DFT results

According to hybrid DFT (HSE06), HfIrCu [Cmcm] has a Debye temperature derived from elastic moduli of 280.8 K.